First-principles data

1. PbCdUO6 (space group Cmmm): r2SCAN average volume per atom 14.3 Å³/atom
2. Ti2AgCu (space group P4mm): r2SCAN density of electronic states g(E) within roughly 0.4 eV on either side of the Fermi level 0.564 states/eV per atom
3. hafnium zirconate (space group P21), interstitial oxygen: r2SCAN with HSE06 band edges (+2/+1) defect level above the top of the valence band 0.78 eV, (+2/+1) defect level below the bottom of the conduction band 4.92 eV, (+1/0) defect level above the top of the valence band 0.80 eV, (+1/0) defect level below the bottom of the conduction band 4.90 eV, (0/−2) defect level above the top of the valence band 2.20 eV, (0/−2) defect level below the bottom of the conduction band 3.51 eV
4. AgCoF4 (space group P-1): r2SCAN+U energy separation to the next valence band of the same spin 0.01 eV
5. Cu3Ag (space group Cmmm): PET-OMat-S (machine-learned potential) frequency of the lowest Γ-point optical mode (negative values denote imaginary frequencies) 65.20 1/cm
6. Ba3Sr8Ca3 (space group C2/m): r2SCAN saturation magnetic polarisation Js 0.039 T, spin polarization at the Fermi level 3 %
7. IrPdIn (space group C2/m): SG4 E_f -0.12 eV/atom
8. Sr2Th4H13 (space group P4mm): r2SCAN E_f -0.54 eV/atom